Calculated properties

- LiZnH3 (space group R-3c): vdW-DF2 cell volume (hexagonal axes) 318.9 Å³, number of atoms in the cell 30
- Cu2CaS2 (space group #164): r²SCAN cell volume 85.45 Å³, number of atoms in the cell 5, volume per atom 17.09 Å³
- Tc2ThO6 (space group #162): r²SCAN cell volume (9 atoms) 119.0 Å³
- CuScY2 (space group #99): r²SCAN+SOC cell volume 100.0 Å³, number of atoms in the cell 4